DFT results

We ran DFT (PBEsol) on Y$_{2}$LuAlO (yttrium lutetium aluminum oxide) (No. 123) (at 15 gigapascals) and found that its volume per atom is 17.6 Å³/atom.

When CaBiSe$_{2}$F (No. 129) is calculated with r2SCAN+rVV10, the energy above hull (E$_{hull}$) is 48 meV atom⁻¹, the cohesive energy E$_{c}$ is 4.14 eV per atom, the ρ is 6.03 g/cm³ and the formation enthalpy with spin-orbit coupling is -1.878 eV per atom.

When substitutional lithium on the beryllium site in BeGeN$_{2}$ (No. 33) is calculated with DD-RSH-CAM (remark: further charges may be stable), the (0/-) level relative to the valence band maximum is 0.94 eV and the (0/-) level's depth below the conduction band minimum is 4.74 eV.

We ran AM05 on TaAs (I41md) (+1.5% uniaxial strain along [001], other dimensions held) and found that its total energy per atom referenced to zero strain is 3.001 meV atom⁻¹ and its uniaxial stress (+ tensile, − compressive) is 3.663 GPa.

We ran r2SCAN meta-GGA on BaSr$_{3}$Cu intermetallic (No. 221) and found that its rigidity modulus is 9.5 GPa, its Young modulus is 23.8 GPa, its Poisson's coefficient ν is 0.25, its ρ is 3.21 g/cm³, its hydrostatic bulk modulus is 15.9 GPa and its universal elastic anisotropy (A$_{U}$) is 0.02.

We ran r2SCAN meta-GGA on BaRu$_{2}$In$_{9}$ intermetallic (No. 191) and found that its density of states at the Fermi level is 0.34 per eV per atom.

When RbSrVS$_{4}$ (rubidium strontium vanadium sulfide) (No. 11) is calculated with r2SCAN+rVV10, the E$_{form}$ is -1.59 eV per atom.

When Gd$_{7}$Mo$_{7}$O$_{30}$ (gadolinium molybdenum oxide) (No. 148) is calculated with r2SCAN+U, the bulk modulus K is 146 GPa.

We ran r2SCAN+rVV10 on GeSeCl$_{2}$ (No. 52) and found that its electron band mass is 0.84 m_0.

We ran r2SCAN meta-GGA on CoNi$_{2}$Sn$_{4}$ intermetallic (No. 12) and found that its volume-normalised absorption cross-section of a small spherical particle in water over 400–700 nm is 13 μm²/μm³ and its volume-normalised absorption cross-section of a small spherical particle in water over 700–1350 nm is 5.3 μm²/μm³.

We ran DD-RSH-CAM on a selenium-on-zinc antisite defect in Zn$_{4}$SeS$_{3}$ (No. 215) and found that its (2+/+) level relative to the valence band maximum is 0.70 eV, its (2+/+) level's depth below the conduction band minimum is 3.04 eV, its (+/0) level relative to the valence band maximum is 1.08 eV, its (+/0) level's depth below the conduction band minimum is 2.66 eV, its (0/-) level relative to the valence band maximum is 2.53 eV and its (0/-) level's depth below the conduction band minimum is 1.21 eV.

When PbSe$_{3}$ (lead selenide) (No. 11) is calculated with r2SCAN+rVV10, the mean Pb on-site force constant is 68 N/m and the mean Se on-site force constant is 111 N/m.

When NdPtAl intermetallic (No. 62) is calculated with r2SCAN meta-GGA, the resistivity at 300 K with current parallel to a is 56 μΩ·cm, the b-axis resistivity at 300 K is 49 μΩ·cm and the c-axis resistivity at 300 K is 98 μΩ·cm.

We ran r2SCAN+SOC on a (010)-oriented surface of LaAu$_{6}$ intermetallic (No. 15) (film thickness 7.8 Å) and found that its near-Fermi-level density of states (DOS, window half-width ≈ 0.2 eV) is 0.343 states/eV per atom.

When 1T-NbTe2 (P-3m1) is calculated with vdW-DF-cx, the near-Fermi-level density of states (DOS, window half-width ≈ 0.2 eV) is 0.680 states/eV per atom and the mean magnitude of the group velocity on the Fermi surface is 4.383 10⁵ m/s.

When Y$_{5}$Ni$_{2}$Au$_{2}$ intermetallic (No. 64) is calculated with r2SCAN meta-GGA, the ħω_p (intraband, unscreened) is 2.10 eV, the minimum unscreened plasma energy over polarizations is 1.70 eV, the lowest plasmon frequency is 12.23 eV, the localized surface plasmon resonance quality factor −ε$_{1}$/ε$_{2}$ at 633 nm is 0.11, the solar absorptance of an opaque sample is 42 % and the VLT (10 nm film) is 28 %.

When V$_{3}$WFe$_{2}$ intermetallic (No. 123) is calculated with r2SCAN meta-GGA, the bandgap calculated with spin–orbit coupling (SOC) is 0.00 eV.

We ran r2SCAN+rVV10 on CaIn$_{2}$Bi$_{2}$ intermetallic (No. 63) and found that its E$_{F}$-referenced center of mass of the occupied Bi 6p partial DOS is -2.36 eV.

We ran r2SCAN meta-GGA on YZrIrO$_{6}$ (yttrium zirconium iridium oxide) (No. 163) and found that its V$_{zz}$(O) is 9.12 ×10²¹ V/m², its (V$_{xx}$ − V$_{yy}$)/V$_{zz}$ at the O site is 0.34, its magnitude of e²qQ/h at the O site is 5.65 MHz and its position of the highest-frequency peak in the oxygen NQR spectrum is 1.66 MHz.

When ZrTa$_{3}$C$_{4}$ (zirconium tantalum carbide) (No. 221) is calculated with PBEsol with spin–orbit coupling, the λ$_{e}$-ph is 0.67, the share of the total EPC constant due to the three lowest-frequency phonon branches is 31 %, the superconducting T$_{c}$ is 5.7 K, the T$_{c}$ (anisotropic) is 5.9 K, the T$_{c}$^McMillan is 6.8 K and the critical temperature T$_{c}$ estimated with the Allen–Dynes equation is 7.1 K.

We ran r2SCAN meta-GGA on Ca$_{2}$YZn$_{3}$ intermetallic (No. 123) and found that its width of the photon-energy range with hyperbolic dispersion is 0.00 eV and its mean imaginary part of the interband dielectric function from 800 to 2500 nm is 22.

We ran r2SCAN+rVV10 on C$_{16}$H$_{18}$O$_{2}$ (No. 43) and found that its VB1–VB2 splitting is 0.00 eV.

We ran r2SCAN meta-GGA on SrMg12 (I4/mmm) and found that its NN Mg–Mg separation is 2.97 Å and its shortest Sr–Mg distance is 3.71 Å.

We ran r2SCAN meta-GGA on Ca$_{2}$BN$_{2}$F (No. 62) and found that its Fröhlich electron-phonon coupling parameter for holes is 3.30, its binding energy of the hole polaron is 204 meV, its polaronic hole mass is 2.7 m_0 and its effective longitudinal optical phonon frequency is 59 meV.